Simulation summary

[MACE-MPA-0 (machine-learned potential)] Fe3PdPtNi2 in P-1: ΔHf = -0.07 eV/atom
[r2SCAN meta-GGA] Hf4ZrMnSb2 in I4/mcm: ΔHf = -0.49 eV/atom
[r2SCAN+U] CaNpO4 in C2/m: ΔHf = -3.17 eV/atom
[r2SCAN meta-GGA] Ir3Zn4 in P6_3/m: ΔHf = -0.16 eV/atom